crystal & symmetry & case & method & remark & result & measured \\
\hline
alpha-PbO2-type tin dioxide & No. 60 & - & LAK & doubtful: it includes the strain energy of another functional's geometry & E_form -2.02 eV per atom & SnO2 (tetragonal, P42/mnm): formation enthalpy -580.7 kJ/mol (298 K) \\
rhombohedral NaNCO & No. 160 & at 7.5 GPa & PW91 & - & orientationally averaged effective hole mass (harmonic average) 2.050 m_0 & - \\
rhombohedral GaInNSb & No. 160 & - & DFT-PBEsol & - & E_form 0.12 eV per atom & - \\
cubic HgPbCs2F6 & No. 225 & - & DFT (r2SCAN) & - & E_form -2.45 eV per atom & - \\